cesium cadmium thallium chloride CsCdTlCl6 (P312, trigonal); PET-MAD-S 1.6 (machine-learned potential); cell volume (Z = 1): 312.8 Å³